Computed values

formula & space group & system & functional & remark & result & observed \\
\hline
Y3Pd7Si4 & C2/m & - & r2SCAN & - & states at the Fermi level 0.42 per eV per atom & - \\
GdMoO4Cl & C2/m & - & r2SCAN & - & elastic constant (C44) 13.3 GPa; elastic constant (C55) 32.8 GPa; elastic constant (C66) 5.2 GPa; elastic constant (C15) 9.3 GPa; elastic constant (C25) -4.0 GPa; elastic constant (C35) -4.0 GPa & - \\
ordered In0.6Ga0.4As0.2Sb0.8 & Imm2 & - & PET-MAD-S 1.6 (machine-learned potential) & - & lowest optical phonon at the zone centre (negative if imaginary) 36.83 cm⁻¹ & - \\
SrCu2Al & C2/m & - & r2SCAN & doubtful: the k-mesh, or the interpolation on it, may be too coarse & density of states within about 0.4 eV of the Fermi level 0.502 states/eV per atom & - \\
ordered Si3Sn0.5Ge1.5C & Fmm2 & - & PBEsol & - & transverse speed of sound in a polycrystal 3.576 km/s; elastic Debye temperature 448.3 K & - \\
tetragonal calcium tungstate & - & for T = 600 K & r2SCAN & - & median free path (heat carriers) 4.9 nm; median speed (heat carriers) 2.3 km/s; median lifetime (heat carriers) 2.1 ps & - \\
La6NbO12 & R-3 & - & r2SCAN & - & log moment slope with log volume 0.31; hydrostatic bulk modulus 135 GPa & - \\
cesium monosilicide & I41/acd & - & r2SCAN shifted to the HSE06 gap & - & theoretical onset above band gap 0.10 eV; onset of direct absorption at 10 per μm 2.26 eV; direct absorption at 589 nm 6.8 per μm; efficiency of an ideal solar cell 0.5 μm thick by direct absorption 24.6 % & - \\
In2Ga3Bi & C2/m & - & r2SCAN & - & states at the Fermi level 0.38 per eV per atom & - \\
LaGdCuO4 & Pbcm & - & r2SCAN+U, with HSE06's ε∞ & - & highest vibration at Γ, with the longitudinal shift 677 cm⁻¹; largest principal refractive index 2.22 & - \\
bixbyite indium oxide & Ia-3 & Ga-vacancy pair (GaIn–VIn) & HSE06 & Ga_In–v_In(+2) can rearrange into a lower defect; the host may rearrange around Ga_In–v_In(+2); v_In(+2) can rearrange into a lower defect; the host may rearrange around v_In(+2) & binding energy (positive if they attract) (Fermi level at the host's own trapped hole's level) 0.28 eV & - \\
TlIn2SnBr5 & Cmc21 & - & r2SCAN+rVV10 & - & energy above hull 98 meV/atom; cohesive energy 2.80 eV/atom; density 4.85 g/cm³; formation energy with spin-orbit coupling -0.714 eV/atom & - \\
Nb4C2AsP & P-6m2 & - & r2SCAN & - & energy of formation -0.82 eV/atom & - \\
ScZrAu4 & P4/mmm & - & r2SCAN & - & field gradient Vzz (Sc) -0.54 ×10²¹ V/m²; field gradient's asymmetry (Sc) 0.00; quadrupole coupling size (Sc) 2.87 MHz; highest NQR line (Sc) 0.615 MHz; field gradient Vzz (Zr) -3.25 ×10²¹ V/m²; field gradient's asymmetry (Zr) 0.00 & - \\
ScGe3Te6 & P21/m & - & r2SCAN+rVV10 & - & band centre from the Fermi level (filled shells, Te 5s) -11.28 eV; electrons per atom (filled shells, Te 5p) 4.2; band centre from the Fermi level (filled shells, Te 5p) -2.85 eV & - \\
Na2Li2RhO4 & C2/m & - & PET-OMat-S (machine-learned potential) & - & bulk modulus 72 GPa & - \\
tetragonal barium ditelluride (100)/tetragonal Na4OI2 (001) interface & - & - & r2SCAN+rVV10 & - & work of separation 0.28 J/m²; shortest distance across 3.13 Å; interface dipole 0.72 eV & - \\
Na4Pa3TaN8 & R-3m & - & r2SCAN & - & electron mass (in the ab plane) 3.9 m_e; electron mass (along c) 5.9 m_e & - \\
HgZnSnTe4 & P-421m & temperature: 300 & derived from AMSET without the carriers' screening of phonons (r2SCAN's bands fitted to HSE06's, with spin-orbit coupling), and from the phonons' Boltzmann equation (r2SCAN+rVV10) & - & peak figure of merit with electrons at 600 K for the lattice scaled from 300 K 1.10 & - \\
Fe3PtSb8 & P2/m & - & r2SCAN & - & density 8.52 g/cm³ & - \\
Nb3SBr4Cl3 & P3m1 & carriers: electrons & full matrix elements in PBEsol, on HSE06's bands & - & electron mobility from full matrix elements 2 cm²/(V s) & - \\
silica & R-3c & - & HSE06 & - & theoretical band gap 7.68 eV & SiO2 (phase not stated): band gap = 9.0 eV (300 K) \\
monoclinic copper oxyselenite & - & - & r2SCAN+U & - & density 5.08 g/cm³; energy above competing phases -3 meV/atom & - \\
Rb2GdYTe4 & P-3m1 & - & r2SCAN+rVV10 & - & electrons per atom (filled shells, Rb 4p) 6.0; band centre from the valence band top (filled shells, Rb 4p) -11.15 eV; electrons per atom (filled shells, Gd 5d) 1.8; electrons per atom (filled shells, Gd 4f) 7.1; band centre from the valence band top (filled shells, Gd 4f) -5.02 eV; electrons per atom (filled shells, Y 4d) 1.8 & - \\
ordered CuIn0.5Ga0.5Se2 & I-4 & - & PET-OMAD-S+D3(BJ) (machine-learned potential) & - & mean lattice thermal conductivity at 300 K 5.278 W/(m K); lattice thermal conductivity across the c axis at 300 K 5.324 W/(m K); lattice thermal conductivity along the c axis at 300 K 5.186 W/(m K); mean lattice thermal conductivity at 300 K with a single isotope of each element 5.330 W/(m K) & - \\
TlWBr3Cl3 & Cm & - & r2SCAN+U+rVV10 & - & net moment 0.00 μB/atom & - \\
beta-Si3N4 & P63/m & Hf on Si's site & r2SCAN & - & transition level above valence band (0/-1) 4.09 eV & - \\
KPrP4O12 & P21 & - & r2SCAN & - & nearest neighbours (P–O) 1.49 Å; nearest neighbours (Pr–O) 2.40 Å; nearest neighbours (K–O) 2.80 Å & - \\
crystalline W3AlN4 on amorphous Al2O3 with 2 O/nm² between them & - & - & r2SCAN & a learned potential made the glass & work function of the parted electrode 5.171 eV; unrelaxed work of separation 2.197 J/m² & - \\
Hf3Zr3CoAs2 & P-62m & - & r2SCAN & - & field gradient Vzz (Hf) -12.4 ×10²¹ V/m²; field gradient's asymmetry (Hf) 0.23; quadrupole coupling size (Hf) 1011 MHz; highest NQR line (Hf) 215 MHz; field gradient Vzz (Zr) -5.38 ×10²¹ V/m²; field gradient's asymmetry (Zr) 0.88 & - \\
La8IrSe4S3 & R-3m & - & r2SCAN+rVV10 & - & mean Bader basin volume (La) 22.8 Å³; mean Bader basin volume (Ir) 34.3 Å³; mean Bader basin volume (Se) 32.8 Å³; mean Bader basin volume (S) 28.5 Å³ & - \\
MoNi3Pd3 & P63/m & - & r2SCAN & - & colour CIELAB (L*) 86; colour CIELAB (a*) -1; colour CIELAB (b*) 1; colour CIELAB (C*) 1 & - \\